DFT results

- Rh2MnPb in Fm-3m: r2SCAN mean imaginary relative permittivity ε″ due to interband transitions in the 800–2500 nm range 20.6, average C_abs/V of a small sphere in water (λ = 700–1350 nm) 6.9 μm² per μm³, average C_abs/V of a small sphere in water (λ = 400–700 nm) 14.9 μm² per μm³